Simulation summary

[r²SCAN] Fe3P2W (Pmn21): net magnetisation = 0.00 μB per formula unit
[r2SCAN+U] PdCrSbO6 (P42nm): net magnetic moment = 0.00 μB per formula unit
[r²SCAN] Ag13Ta12N11 (P-3m1): magnetic moment per formula unit = 0.00 μB
[HSE] rutile-type O2Zr: magnetic moment = 0.00 μB per formula unit
[LDA] Fe2HfIn (P4/mmm) (remark: another spin order may be lower): total magnetic moment = 0.88 μB/formula unit
[HSE] Br6Na3Sm (R-3) (remark: other calculations of this phase find no net moment): magnetic moment per formula unit = 5.0 μB
[HSE] FeMnSn4 (I422) (remark: other calculations of this phase find no net moment): magnetic moment = 5.41 μB/formula unit
[HSEsol] Ba12PbS28Zn12Zr (I4/m): net magnetic moment = 0.00 μB/formula unit